Computed values

With r2SCAN meta-GGA, we obtain for Ag2BeSiSe4 (space group I-4, no. 82) an Eg (r2SCAN, no SOC) of 1.89 eV. With r²SCAN+U, we obtain for Li4CoCr3O8 (space group P2/m) a mean Bader effective charge QB of Li of 0.90 e, a mean Bader effective charge QB of Co of 1.46 e, a mean Bader effective charge QB of Cr of 1.82 e and a mean Bader effective charge QB of O of -1.32 e. Calculations on Na2Pd(NO2)4 (space group Pna21) with r2SCAN meta-GGA yield an E above hull of 88 meV per atom, a cohesive energy of the solid of 3.89 eV atom⁻¹ and a density ρ of 2.85 g/cm^3. Calculations on lanthanum iridium germanide (La6IrGe2) (space group P-62m, no. 189) with r2SCAN meta-GGA yield an E_f of -0.70 eV atom⁻¹. Calculations on Ba4AgF10 (space group R-3m) with r2SCAN meta-GGA yield a mean Ag spin magnetic moment including the spin polarization it induces of 1 μB. With HSE06 + spin-orbit coupling, we obtain for holes in AgMg2AlTe4 (space group I-42m) a thermoelectric power at 300 K and a carrier density of 1e+18 cm⁻³ of 481 μV K⁻¹, a thermoelectric power at 300 K and a carrier density of 1e+19 cm⁻³ of 293 μV K⁻¹, a thermoelectric power at 300 K and a carrier density of 1e+20 cm⁻³ of 144 μV K⁻¹ and a thermoelectric power at 300 K and a carrier density of 1e+21 cm⁻³ of 49 μV K⁻¹. With r²SCAN+rVV10 shifted to the HSE06 gap, we obtain for BaCdP (space group C2/m) a refractive index n (λ → ∞) of 3.19, an ε∞ of 10.2, an index of refraction at 589 nm of 4.12, a Δn(λ → ∞) of 0.214, a birefringence at a wavelength of 589 nm of 0.716 and a photon energy hν at the 1 per micron onset of direct absorption of 1.16 eV. Calculations on Hf2Mn3Al (space group P63/mmc) with r2SCAN meta-GGA yield a volume-normalized absorption cross section of a small nanosphere in water (400–700 nm) of 15 μm²/μm³ and a volume-normalized absorption cross section of a small nanosphere in water (700–1350 nm) of 4.4 μm²/μm³. With HSE06 hybrid DFT, we obtain for YAlS3 (space group Ama2) a computed Eg (1L) of 3.51 eV. With r²SCAN+rVV10, we obtain for As2SeS2 (space group R-3m, no. 166) an EFG tensor eigenvalue Vzz for S of -4.79 ×10²¹ V/m², an EFG asymmetry (S) of 0.00, a magnitude of CQ(S) of 8.05 MHz and a highest NQR transition frequency for S of 4.02 MHz. With r2SCAN meta-GGA, we obtain for Ti3VZn4 (space group Pmmm) an elastic stiffness C11 of 166 GPa, an elastic stiffness C12 of 90.2 GPa, an elastic stiffness C13 of 91.5 GPa, an elastic stiffness C22 of 162 GPa, an elastic stiffness C23 of 87.6 GPa and an elastic stiffness C33 of 164 GPa. With r²SCAN+U, we obtain for Ti(SO3)2 (space group P21/c, no. 14) a constant-volume specific heat capacity at 298 K of 0.742 J/(g K). With r²SCAN+rVV10, we obtain for YZn(100) [Pm-3m] on a ZnP2(001) [P43212] substrate a shortest interfacial contact distance of 2.82 Å and an interface dipole potential of -0.59 eV. With r2SCAN meta-GGA, we obtain for the (001) facet of lithium silver gold fluoride (Li8Ag32AuF39) (space group P4, no. 75) a surface energy of 0.33 J/m2. With r2SCAN meta-GGA, we obtain for barium tantalum oxide (Ba3Ta2O7) (space group I4/mmm, no. 139) a volume-normalized absorption cross section of a small nanosphere in water (400–700 nm) of 7.6 μm²/μm³ and a volume-normalized absorption cross section of a small nanosphere in water (700–1350 nm) of 44 μm²/μm³. Calculations on Cs2KNiBr6 (space group P-3m1) with r²SCAN+U+rVV10 yield a magnetic moment per atom of 0.10 Bohr magnetons per atom.